CdZrO3 in R-3 was studied in DFT-r2SCAN, where its cell volume V (hexagonal axes) equals 398.4 Å³ and its number of atoms in the cell equals 30.